Simulation summary

When HoSeF (Pnma) is calculated with r2SCAN, the rms vibrational amplitude of Ho in the a direction at 298 K is 0.099 Å, the b-axis RMS displacement of Ho at 298 K is 0.078 Å, the rms vibrational amplitude of holmium in the c direction at 298 K is 0.102 Å, the rms vibrational amplitude of Se in the a direction at 298 K is 0.090 Å, the b-axis RMS displacement of Se at 298 K is 0.100 Å and the rms vibrational amplitude of selenium in the c direction at 298 K is 0.106 Å.
When Cs4Mn2PdF12 (I4_1/amd) is calculated with r2SCAN+U, the rms vibrational amplitude of fluorine in the c direction at 298 K is 0.158 Å and the F RMS displacement ⊥ c at 298 K is 0.144 Å.
When NiSbF5 (P-1) is calculated with r2SCAN+U, the rms vibrational amplitude of F in the a direction at 298 K is 0.133 Å, the b-axis RMS displacement of F at 298 K is 0.141 Å and the rms vibrational amplitude of fluorine in the c direction at 298 K is 0.135 Å.
When NbCoGe (Pnma) is calculated with r2SCAN, the rms vibrational amplitude of Ge in the a direction at 298 K is 0.063 Å, the b-axis RMS displacement of Ge at 298 K is 0.059 Å and the rms vibrational amplitude of germanium in the c direction at 298 K is 0.067 Å.
When FeIn2PuO8 (Cmmm) is calculated with r2SCAN+U, the rms vibrational amplitude of Pu in the a direction at 298 K is 0.053 Å, the b-axis RMS displacement of Pu at 298 K is 0.062 Å, the rms vibrational amplitude of plutonium in the c direction at 298 K is 0.051 Å, the rms vibrational amplitude of O in the a direction at 298 K is 0.085 Å, the b-axis RMS displacement of O at 298 K is 0.098 Å and the rms vibrational amplitude of oxygen in the c direction at 298 K is 0.083 Å.
When FePO4 (Cmcm) is calculated with r2SCAN+U, the rms vibrational amplitude of O in the a direction at 298 K is 0.077 Å, the b-axis RMS displacement of O at 298 K is 0.076 Å and the rms vibrational amplitude of oxygen in the c direction at 298 K is 0.078 Å.
We ran r2SCAN on LiH2AsO4 (Pna2_1) and found that its rms vibrational amplitude of As in the a direction at 298 K is 0.114 Å, its b-axis RMS displacement of As at 298 K is 0.102 Å, its rms vibrational amplitude of arsenic in the c direction at 298 K is 0.101 Å, its rms vibrational amplitude of O in the a direction at 298 K is 0.150 Å, its b-axis RMS displacement of O at 298 K is 0.128 Å and its rms vibrational amplitude of oxygen in the c direction at 298 K is 0.130 Å.
When AgCd2AlS4 (I-42m) is calculated with r2SCAN, the rms vibrational amplitude of sulfur in the c direction at 298 K is 0.117 Å and the S RMS displacement ⊥ c at 298 K is 0.112 Å.
We ran r2SCAN on CrB-type ScSi (Cmcm) and found that its rms vibrational amplitude of Sc in the a direction at 298 K is 0.070 Å, its b-axis RMS displacement of Sc at 298 K is 0.069 Å, its rms vibrational amplitude of scandium in the c direction at 298 K is 0.074 Å, its rms vibrational amplitude of Si in the a direction at 298 K is 0.072 Å, its b-axis RMS displacement of Si at 298 K is 0.074 Å and its rms vibrational amplitude of silicon in the c direction at 298 K is 0.068 Å.
We ran r2SCAN+U on Nd3FeO6 (Cmc21) and found that its rms vibrational amplitude of O in the a direction at 298 K is 0.085 Å, its b-axis RMS displacement of O at 298 K is 0.082 Å and its rms vibrational amplitude of oxygen in the c direction at 298 K is 0.080 Å.
When Hf3Cu4Ge2 (P-62m) is calculated with r2SCAN, the rms vibrational amplitude of hafnium in the c direction at 298 K is 0.066 Å, the Hf RMS displacement ⊥ c at 298 K is 0.068 Å, the rms vibrational amplitude of copper in the c direction at 298 K is 0.083 Å, the Cu RMS displacement ⊥ c at 298 K is 0.076 Å, the rms vibrational amplitude of germanium in the c direction at 298 K is 0.061 Å and the Ge RMS displacement ⊥ c at 298 K is 0.067 Å.
When Ba3LaIrO6 (R-3c) is calculated with r2SCAN, the rms vibrational amplitude of oxygen in the c direction at 298 K is 0.083 Å and the O RMS displacement ⊥ c at 298 K is 0.093 Å.
When Ag2HgGeTe3S (Cm) is calculated with r2SCAN+rVV10, the rms vibrational amplitude of Ag in the a direction at 298 K is 0.195 Å, the b-axis RMS displacement of Ag at 298 K is 0.211 Å, the rms vibrational amplitude of silver in the c direction at 298 K is 0.207 Å, the rms vibrational amplitude of Hg in the a direction at 298 K is 0.230 Å, the b-axis RMS displacement of Hg at 298 K is 0.167 Å and the rms vibrational amplitude of mercury in the c direction at 298 K is 0.185 Å.
When Ba3ZnRu2O9 (P6_3/mmc) is calculated with r2SCAN, the rms vibrational amplitude of oxygen in the c direction at 298 K is 0.092 Å and the O RMS displacement ⊥ c at 298 K is 0.092 Å.
We ran r2SCAN on Na5InS4 (P2_1/m) and found that its rms vibrational amplitude of S in the a direction at 298 K is 0.134 Å, its b-axis RMS displacement of S at 298 K is 0.129 Å and its rms vibrational amplitude of sulfur in the c direction at 298 K is 0.131 Å.
We ran r2SCAN+rVV10 on Tl6SBr4 (P4/mnc) and found that its rms vibrational amplitude of thallium in the c direction at 298 K is 0.164 Å, its Tl RMS displacement ⊥ c at 298 K is 0.176 Å, its rms vibrational amplitude of sulfur in the c direction at 298 K is 0.125 Å, its S RMS displacement ⊥ c at 298 K is 0.137 Å, its rms vibrational amplitude of bromine in the c direction at 298 K is 0.179 Å and its Br RMS displacement ⊥ c at 298 K is 0.168 Å.
We ran r2SCAN+rVV10 on Cs2UO2Se2 (C2/m) and found that its rms vibrational amplitude of O in the a direction at 298 K is 0.113 Å, its b-axis RMS displacement of O at 298 K is 0.133 Å, its rms vibrational amplitude of oxygen in the c direction at 298 K is 0.149 Å, its rms vibrational amplitude of Se in the a direction at 298 K is 0.146 Å, its b-axis RMS displacement of Se at 298 K is 0.106 Å and its rms vibrational amplitude of selenium in the c direction at 298 K is 0.113 Å.
When YMn2O5 (Pbam) is calculated with r2SCAN+U, the rms vibrational amplitude of Y in the a direction at 298 K is 0.064 Å, the b-axis RMS displacement of Y at 298 K is 0.057 Å, the rms vibrational amplitude of yttrium in the c direction at 298 K is 0.062 Å, the rms vibrational amplitude of Mn in the a direction at 298 K is 0.062 Å, the b-axis RMS displacement of Mn at 298 K is 0.055 Å and the rms vibrational amplitude of manganese in the c direction at 298 K is 0.051 Å.
When YAg2F5 (Pnma) is calculated with r2SCAN, the rms vibrational amplitude of F in the a direction at 298 K is 0.145 Å, the b-axis RMS displacement of F at 298 K is 0.138 Å and the rms vibrational amplitude of fluorine in the c direction at 298 K is 0.136 Å.
When UFe4Al8 (I4/mmm) is calculated with r2SCAN, the rms vibrational amplitude of uranium in the c direction at 298 K is 0.065 Å, the U RMS displacement ⊥ c at 298 K is 0.065 Å, the rms vibrational amplitude of iron in the c direction at 298 K is 0.063 Å, the Fe RMS displacement ⊥ c at 298 K is 0.066 Å, the rms vibrational amplitude of aluminum in the c direction at 298 K is 0.077 Å and the Al RMS displacement ⊥ c at 298 K is 0.073 Å.
We ran r2SCAN+U on Sr3CoRhO6 (C2/c) and found that its rms vibrational amplitude of Rh in the a direction at 298 K is 0.059 Å, its b-axis RMS displacement of Rh at 298 K is 0.060 Å, its rms vibrational amplitude of rhodium in the c direction at 298 K is 0.059 Å, its rms vibrational amplitude of O in the a direction at 298 K is 0.091 Å, its b-axis RMS displacement of O at 298 K is 0.088 Å and its rms vibrational amplitude of oxygen in the c direction at 298 K is 0.084 Å.
We ran r2SCAN+rVV10 on Sr2GeSe2S2 (P2_1/m) and found that its rms vibrational amplitude of Se in the a direction at 298 K is 0.117 Å, its b-axis RMS displacement of Se at 298 K is 0.191 Å, its rms vibrational amplitude of selenium in the c direction at 298 K is 0.102 Å, its rms vibrational amplitude of S in the a direction at 298 K is 0.116 Å, its b-axis RMS displacement of S at 298 K is 0.100 Å and its rms vibrational amplitude of sulfur in the c direction at 298 K is 0.117 Å.
When BaGeO3 (P2_12_12_1) is calculated with r2SCAN, the rms vibrational amplitude of Ba in the a direction at 298 K is 0.097 Å, the b-axis RMS displacement of Ba at 298 K is 0.106 Å, the rms vibrational amplitude of barium in the c direction at 298 K is 0.106 Å, the rms vibrational amplitude of Ge in the a direction at 298 K is 0.086 Å, the b-axis RMS displacement of Ge at 298 K is 0.087 Å and the rms vibrational amplitude of germanium in the c direction at 298 K is 0.087 Å.
We ran r2SCAN on Sr2BN2Br (R-3m) and found that its rms vibrational amplitude of bromine in the c direction at 298 K is 0.112 Å and its Br RMS displacement ⊥ c at 298 K is 0.128 Å.